Computed values

When valence-band holes in rhombohedral Ag$_{8}$SF$_{6}$ [R$\bar{3}$] is calculated with HSE06 + SOC, the thermoelectric power (TEP) at 600 K with doping of 1e+18 per cubic centimetre is 751 μV/K, the thermoelectric power (TEP) at 600 K with doping of 1e+19 per cubic centimetre is 553 μV/K, the thermoelectric power (TEP) at 600 K with doping of 1e+20 per cubic centimetre is 356 μV/K and the thermoelectric power (TEP) at 600 K with doping of 1e+21 per cubic centimetre is 163 μV/K.